Computed values

Cu2Mn3Sn(PO4)6 [P1] by r²SCAN+U -> absolute local spin moment on Cu including SOC 0.75 μ_B, net μ_spin (SOC) 3.00 μB per formula unit
PtNi4V [F-43m] by DFT (r2SCAN) -> absolute local spin moment on V including SOC 0.46 μ_B, absolute local spin moment on Ni including SOC 0.40 μ_B, net μ_spin (SOC) 1.04 μB per formula unit
Bi2NiY6 [P-62m] by r²SCAN+rVV10 -> absolute local spin moment on Ni including SOC 0.24 μ_B, net μ_spin (SOC) 4.53 μB per formula unit
SnVS2 [R-3m] by DFT (r2SCAN) -> absolute local spin moment on V including SOC 1.47 μ_B
Fe4CeSb12 [Im-3] by DFT (r2SCAN) -> absolute local spin moment on Ce including SOC 1.16 μ_B